First-principles data

Compound & Space group & Theory & Remark & Result \\
\hline
C15 Ni$_2$Ca & - & DFT-r2SCAN & - & volume of the conventional unit cell (Z = 8) 360.2 Å³ \\
Ni$_2$Mg$_2$LiSb$_2$ & R3m & DFT-PBEsol & - & cell volume V (hexagonal axes, Z = 3) 343.8 Å³; volume per atom 16.37 Å³ \\
FeSc$_2$Mg$_3$ & P4/mmm & MACE-MPA-0 (machine-learned potential) & - & cell volume (6 atoms) 124.2 Å³ \\
xenon & P6$_3$/mmc & r2SCAN+D3(BJ) & - & unit-cell volume (2 atoms) 122.3 Å³ \\
ordered ZrS$_{1.75}$Se$_{0.25}$ & R3m & DFT-PBE & - & unit-cell volume (hexagonal axes, 36 atoms) 876.3 Å³; volume per atom 24.34 Å³ \\
NaH & Fm-3m & DFT-PBE & - & unit cell volume 113.3 Å³; number of atoms in the cell 8; volume per atom 14.17 Å³ \\
MnNaSb & P4/nmm & r2SCAN+rVV10 & - & cell volume 145.4 Å³; number of formula units Z 2; volume per atom 24.23 Å³ \\
Nb$_2$SrO$_4$ & Pbcm & DFT-HSE06 & - & unit cell volume 370.7 Å³; number of atoms in the cell 28 \\
cubic strontium hafnate & - & DFT-r2SCAN & - & unit cell volume (Z = 1) 69.19 Å³; volume per atom 13.84 Å³ \\
AuRb$_2$Cl & Fm$\bar{3}$m & DFT (LDA) & - & unit cell volume 464.8 Å³; number of atoms in the cell 16 \\
RhHf & P4/mmm & DFT (LDA) & - & unit-cell volume 33.02 Å³; number of atoms in the cell 2 \\
Co$_9$FeTi$_2$ & P4/mmm & DFT-r2SCAN & doubtful & conventional cell volume (12 atoms) 137.2 Å³ \\